Calculated properties

Crystal, Symmetry, Case, Theory, Remark, Formation enthalpy [eV atom⁻¹], measured
CaInF₃, "R3m, no. 160", -, r2SCAN, -, -3.19, -
Zn₅InGe, "P4/mmm, no. 123", -, HSE06, doubtful: it includes the strain energy of another functional's geometry, 0.13, -
ordered Zr₀.₈₇₅Ti₀.₁₂₅NbO₃N, "P1, no. 1", -, HSE06, -, -2.68, -
Ba₇Al₄Sn₉, "Fmm2, no. 42", -, r2SCAN, -, -0.64, -
YSc₂S₃, "Immm, no. 71", -, r2SCAN, -, -2.14, -
Tl₃La₂HoTe₆, "C2/m, no. 12", -, r²SCAN+rVV10, -, -1.28, -
Y2BeO4, Pnma, -, r2SCAN, -, -3.59, -
Ti₆GaSi, "P6̄m2, no. 187", -, r2SCAN, -, -0.42, -
MnInAlSe₄, "I4̄, no. 82", -, r²SCAN+rVV10, -, -0.87, -
LaMgCu₁₀, "Pmmm, no. 47", -, r2SCAN, -, -0.08, -
Nb₃VSn₂C₂, "P3m1, no. 156", -, r2SCAN, -, -0.45, -
RhNbF₈, "P1̄, no. 2", -, r²SCAN+rVV10, -, -2.73, -
Ba₂Sr₂SnS₅, "P1, no. 1", "P1 ordered phase, 56% dissimilar pairs", PBEsol, -, -1.81, -
Ca4GdO(BO3)3, Cm, -, r2SCAN, -, -3.22, -
Zn₃NiS₅, "P2₁, no. 4", -, r²SCAN+rVV10, -, -0.72, -
Th₂AsON, "P3m1, no. 156", -, r2SCAN, -, -2.54, -
CaBi2PdO6, R3, -, r2SCAN, -, -1.43, -
KMgCl₃·6H₂O, "C2/c, no. 15", -, r2SCAN, -, -1.33, "KMgCl3(H2O)6 (orthorhombic, Pnna): formation enthalpy = -2945 kJ/mol"
YS₂, "P2₁/c, no. 14", -, r2SCAN, -, -1.99, -
La₃TeS₂, "P3̄m1, no. 164", -, r²SCAN+rVV10, -, -2.24, -
C₃HO₆Tb, "Pnma, no. 62", -, r²SCAN+rVV10, -, -1.84, -
GeC₃Cl, "R32, no. 155", -, r2SCAN, -, -0.25, -
K2CoSiO4, Pca21, -, r²SCAN+U, -, -2.29, -
C₁₅H₁₄N₂, "Fdd2, no. 43", -, r²SCAN+rVV10, -, 0.00, -
NiMo6Te8, P-1, -, r2SCAN, -, -0.19, -
HfLuB4, Pmmm, -, LDA, -, -0.94, -
HgCd₂S₂Se, "R3m, no. 160", -, r2SCAN, -, -0.62, -
NbRu₅Ge₄, "P4/mmm, no. 123", -, r2SCAN, -, -0.24, -
Sc₃NiSi₃, "C2/m, no. 12", -, r2SCAN, -, -0.89, -
Rb2Hg2PdCl8, C2/m, -, r²SCAN+rVV10, -, -1.32, -
MnCoNiZn, "F4̄3m, no. 216", -, r2SCAN, -, -0.15, -
Au2RuO6, C2/m, -, r2SCAN, -, -0.39, -